DFT results

NaLi5Sn4 [R3m] by r2SCAN meta-GGA → n(Sn 5s) per atom summed over filled states 1.5, band center ε_5s − E_F of occupied Sn states -7.27 eV, n(Sn 5p) per atom summed over filled states 3.2, band center ε_5p − E_F of occupied Sn states -2.30 eV
RbInP2O7 [P21/c], T = 300 K by r2SCAN meta-GGA → frequency at 50% cumulative lattice thermal conductivity 50 cm-1, frequency at 90% cumulative lattice thermal conductivity 273 cm-1
TaIr3(100) (Pm-3m)/Cr5B3(001) (I4/mcm) junction by r²SCAN+rVV10 → work of separation 6.89 J/m^2, shortest nearest-neighbor distance across the interface 2.45 Å, work function of TaIr3 minus that of Cr5B3 0.61 eV
P63/mmc MoS2(0001) on R-3 ZnPtF6(01-12) by r²SCAN+rVV10 with HSE06 band edges → barrier height for holes going from MoS2 to ZnPtF6 3.50 eV, barrier height for electrons going from ZnPtF6 to MoS2 0.681 eV
stannite Cu2HgSnS4, mobile electrons by HSE06+SOC → S (600 K, doping 1e+18 cm⁻³) -317 μV K⁻¹, S (600 K, doping 1e+19 cm⁻³) -144 μV K⁻¹, S (600 K, doping 1e+20 cm⁻³) -50 μV K⁻¹
Th7Ir3 [P63mc] by r2SCAN meta-GGA → N(E_F) 1.06 per eV per atom
PdAu7Ag4 [P-1] by DFT-LDA → mean density of states in a window of roughly ±0.4 eV centred on E_F 0.277 states/eV per atom
W2SeS2Te [Cm], +0.5% [001] uniaxial strain by r²SCAN+rVV10 → strain energy per atom 0.305 meV atom⁻¹, σ (uniaxial, tension positive) 0.957 GPa
CaLaIrZn [Amm2] by GGA-PBEsol → ΔE_f -0.44 eV per atom
BaNi4As2 [R-3m] by r2SCAN meta-GGA → unscreened plasma frequency 3.73 eV, root-mean-square Fermi velocity 4.07 ×10⁵ m/s, bulk resistivity × electron mean free path 15.6 ×10⁻¹⁶ Ω m², minimum plasma frequency 1.28 eV, ω_p,max 4.47 eV, resistivity scaling figure of merit ρλ for the best axis 11.1 ×10⁻¹⁶ Ω m²
BaSrZn2O2Se2 [P3m1], Li_Sr by r²SCAN with HSE06 band edges (remark: further charges may be stable) → 0–0 transition energy for electron capture starting from charge state 0 2.37 eV, reorganization energy for electron capture by the q = 0 defect 0.66 eV, mean phonon energy of the q → q − 1 electron-capture transition with q = 0 27 meV, Huang–Rhys factor (lower bound) for electron capture in the 0 charge state 24.0, classical barrier height E_b for radiationless electron capture at defect charge 0 1.12 eV, photoluminescence peak energy for radiative recombination of a conduction-band electron with the defect in charge state 0 1.71 eV
(010) InSb(P2O7)2 surface [Pna21], top layer O, then O and PO, from the bulk band edges by HSE06 hybrid DFT → CBM depth below vacuum 5.85 eV
Sb4As2Te3 [P-3m1] by r²SCAN+rVV10 → mean atomic volume 29.4 A^3/atom
V4Fe4Zn3Cu [I4mm] by r2SCAN meta-GGA (remark: doubtful) → mean atomic volume 12.5 A^3/atom
(100) WCoPt2 surface [I4/mmm], 5.7 Å thick layer by r²SCAN+rVV10 → magnetic moment per atom 0.50 μ_B/atom
Ba3Si6O9N4 [P3] by r²SCAN shifted to the HSE06 gap → direct-transition absorption onset at α = 1 × 10⁴ cm⁻¹ 6.61 eV, calculated blueshift of the absorption onset from the bandgap 0.56 eV, direct-transition absorption onset at α = 10 × 10⁴ cm⁻¹ 7.35 eV, direct absorption coefficient at 589 nm 0.00 per μm, theoretical maximum power conversion efficiency of a 0.5 μm thick solar cell from direct absorption 0.0 %